First-principles data

O4 Se1 Si1 Tb2 (space group Pbcm) by r²SCAN → average second-order on-site IFC of Tb atoms 187 N/m, average second-order on-site IFC of Si atoms 726 N/m, average second-order on-site IFC of O atoms 282 N/m, average second-order on-site IFC of Se atoms 102 N/m
Na4Hf2Ge3O12 (space group R-3c) by r²SCAN → average second-order on-site IFC of Na atoms 38 N/m, average second-order on-site IFC of Hf atoms 407 N/m, average second-order on-site IFC of Ge atoms 612 N/m, average second-order on-site IFC of O atoms 251 N/m
Co2 Si1 Ti1 (space group Fm-3m) by r²SCAN → average second-order on-site IFC of Co atoms 160 N/m, average second-order on-site IFC of Ti atoms 234 N/m, average second-order on-site IFC of Si atoms 168 N/m
GaMoF6 (space group R-3) by r2SCAN+U → average second-order on-site IFC of Ga atoms 365 N/m, average second-order on-site IFC of Mo atoms 423 N/m, average second-order on-site IFC of F atoms 146 N/m
Cu3 Mg1 Sc1 Se4 (space group P-43m) by r²SCAN → average second-order on-site IFC of Cu atoms 46 N/m, average second-order on-site IFC of Mg atoms 92 N/m, average second-order on-site IFC of Sc atoms 215 N/m, average second-order on-site IFC of Se atoms 127 N/m
Sm(HCO2)3 (space group R3m) by r²SCAN → average second-order on-site IFC of Sm atoms 208 N/m, average second-order on-site IFC of H atoms 226 N/m, average second-order on-site IFC of C atoms 936 N/m, average second-order on-site IFC of O atoms 425 N/m
In2 S3 Si1 (space group P-1) by r2SCAN+rVV10 → average second-order on-site IFC of In atoms 28 N/m, average second-order on-site IFC of Si atoms 300 N/m, average second-order on-site IFC of S atoms 134 N/m
Co(C10H8N2)(C2O4) (space group C2) by r2SCAN+rVV10 → average second-order on-site IFC of N atoms 631 N/m, average second-order on-site IFC of H atoms 231 N/m, average second-order on-site IFC of Co atoms 205 N/m, average second-order on-site IFC of C atoms 809 N/m, average second-order on-site IFC of O atoms 423 N/m
Al1 As1 O3 (space group R-3) by r2SCAN+rVV10 → average second-order on-site IFC of Al atoms 344 N/m, average second-order on-site IFC of As atoms 388 N/m, average second-order on-site IFC of O atoms 269 N/m